First-principles data

r2SCAN+rVV10 predicts that VTcSe₄ in Cm, #8 has a bulk resistivity times mean free path along the axis where the product is largest of 211 ×10⁻¹⁶ Ω m².

DFT (r2SCAN) predicts that TiMoIr₆ in P-6m2, #187 has a bulk resistivity times mean free path along the axis where the product is largest of 14.1 ×10⁻¹⁶ Ω m².

DFT (r2SCAN) predicts that Y3RhAu in P21/c has a bulk resistivity times mean free path along the axis where the product is largest of 48.0 ×10⁻¹⁶ Ω m².

DFT (r2SCAN) predicts that SrMg₅Ir₂ in Immm, #71 has a bulk resistivity times mean free path along the axis where the product is largest of 21.7 ×10⁻¹⁶ Ω m².

DFT (r2SCAN) predicts that Zr6TiRh5 in Immm has a bulk resistivity times mean free path along the axis where the product is largest of 18.9 ×10⁻¹⁶ Ω m² and a charge-current spin polarization P_j of 12 %.

DFT (r2SCAN) predicts that Ti6Ge5 in Ibam has a bulk resistivity times mean free path along the axis where the product is largest of 42.4 ×10⁻¹⁶ Ω m².

DFT (r2SCAN) predicts that Mg₅Cu₄ in C2/m, #12 has a bulk resistivity times mean free path along the axis where the product is largest of 13.0 ×10⁻¹⁶ Ω m².

DFT (r2SCAN) predicts that Ce₃Ru₂In₃ in C2/m, #12 has a bulk resistivity times mean free path along the axis where the product is largest of 41.2 ×10⁻¹⁶ Ω m² and a charge-current spin polarization P_j of 2 %.

DFT (r2SCAN) gives Y₃NiIn₃Si₂ in P-62m, #189 a bulk resistivity times mean free path along the axis where the product is largest of 28.9 ×10⁻¹⁶ Ω m².

r2SCAN+U predicts that Mn₃O₅F in P-1, #2 has a bulk resistivity times mean free path along the axis where the product is largest of 88.1 ×10⁻¹⁶ Ω m² and a charge-current spin polarization P_j of 100 %.

DFT (r2SCAN) predicts that Nb2AuAl3 in P63/mmc has a bulk resistivity times mean free path along the axis where the product is largest of 51.0 ×10⁻¹⁶ Ω m².

DFT (r2SCAN) predicts that AgBi₂PuO₈ in C2/m, #12 has a bulk resistivity times mean free path along the axis where the product is largest of 474 ×10⁻¹⁶ Ω m².

DFT (r2SCAN) predicts that Ca₄GaSi₃ in Pmm2, #25 has a bulk resistivity times mean free path along the axis where the product is largest of 513 ×10⁻¹⁶ Ω m².

DFT (r2SCAN) gives MgTaRhIr in I-4m2, #119 a bulk resistivity times mean free path along the axis where the product is largest of 112 ×10⁻¹⁶ Ω m².

DFT (r2SCAN) gives Y₈Zn₂In in C2/m, #12 a bulk resistivity times mean free path along the axis where the product is largest of 47.5 ×10⁻¹⁶ Ω m².

DFT (r2SCAN) predicts that ScMo₁₃P₉ in P-6m2, #187 has a bulk resistivity times mean free path along the axis where the product is largest of 35.7 ×10⁻¹⁶ Ω m².